DFT results

- hexagonal GdO3H3: r²SCAN and HSE06 strongest IR peak position 143 cm⁻¹, intensity of the strongest IR band 1316 km/mol, total integrated IR intensity 2994 km/mol, frequency of the highest polar LO mode 3802 cm⁻¹
- rhombohedral CeCsS2 (R-3m): r²SCAN+rVV10 and HSE06 strongest IR peak position 171 cm⁻¹, intensity of the strongest IR band 1161 km/mol, total integrated IR intensity 1470 km/mol, frequency of the highest polar LO mode 283 cm⁻¹
- tetragonal V2MnK2O7 (P-421m): r²SCAN+U and HSE06 strongest IR peak position 768 cm⁻¹, intensity of the strongest IR band 2950 km/mol, total integrated IR intensity 7293 km/mol, frequency of the highest polar LO mode 981 cm⁻¹
- ScSnMoO6 (P42nm): PBEsol+U strongest IR peak position 364 cm⁻¹, intensity of the strongest IR band 2636 km/mol, total integrated IR intensity 13070 km/mol, frequency of the highest polar LO mode 758 cm⁻¹
- monoclinic UCd2O5 (C2/c): r2SCAN strongest IR peak position 513 cm⁻¹, intensity of the strongest IR band 1699 km/mol, total integrated IR intensity 6504 km/mol, frequency of the highest polar LO mode 734 cm⁻¹
- trigonal MnNiCa2O6 (P312): r²SCAN+U and HSE06 strongest IR peak position 449 cm⁻¹, intensity of the strongest IR band 2704 km/mol, total integrated IR intensity 6713 km/mol, frequency of the highest polar LO mode 702 cm⁻¹
- orthorhombic CuBiS2 (Pnma): r²SCAN+rVV10 and r²SCAN strongest IR peak position 189 cm⁻¹, intensity of the strongest IR band 625 km/mol, total integrated IR intensity 1307 km/mol, frequency of the highest polar LO mode 329 cm⁻¹
- monoclinic C4H6O7Sr (P21): r²SCAN+rVV10 and r²SCAN strongest IR peak position 3256 cm⁻¹, intensity of the strongest IR band 1143 km/mol, total integrated IR intensity 12117 km/mol, frequency of the highest polar LO mode 3764 cm⁻¹
- triclinic V6O7F5 (P1): r²SCAN+U and HSE06 strongest IR peak position 548 cm⁻¹, intensity of the strongest IR band 1034 km/mol, total integrated IR intensity 17981 km/mol, frequency of the highest polar LO mode 785 cm⁻¹
- hexagonal Mo2Tl3LiO8 (P63mc): r2SCAN strongest IR peak position 807 cm⁻¹, intensity of the strongest IR band 2727 km/mol, total integrated IR intensity 8796 km/mol, frequency of the highest polar LO mode 979 cm⁻¹
- tetragonal SnGaAgSe4 (I-4): r²SCAN+rVV10 and r²SCAN strongest IR peak position 227 cm⁻¹, intensity of the strongest IR band 388 km/mol, total integrated IR intensity 1077 km/mol, frequency of the highest polar LO mode 261 cm⁻¹
- tetragonal MnRbSb (P4/nmm): r²SCAN+rVV10 and PBEsol+U strongest IR peak position 169 cm⁻¹, intensity of the strongest IR band 224 km/mol, total integrated IR intensity 288 km/mol, frequency of the highest polar LO mode 196 cm⁻¹
- Nd(OH)3 (P63/m): r2SCAN strongest IR peak position 146 cm⁻¹, intensity of the strongest IR band 1280 km/mol, total integrated IR intensity 2867 km/mol, frequency of the highest polar LO mode 3805 cm⁻¹
- hexagonal YGaO3 (P63cm): r2SCAN strongest IR peak position 334 cm⁻¹, intensity of the strongest IR band 2251 km/mol, total integrated IR intensity 3685 km/mol, frequency of the highest polar LO mode 729 cm⁻¹
- CuMg2Co3O8 (R3m): r²SCAN+U and HSE06 strongest IR peak position 556 cm⁻¹, intensity of the strongest IR band 2083 km/mol, total integrated IR intensity 6755 km/mol, frequency of the highest polar LO mode 743 cm⁻¹
- monoclinic Sr2Sb2O2Te3 (C2/m): r²SCAN+rVV10 and r²SCAN strongest IR peak position 52 cm⁻¹, intensity of the strongest IR band 1978 km/mol, total integrated IR intensity 6559 km/mol, frequency of the highest polar LO mode 592 cm⁻¹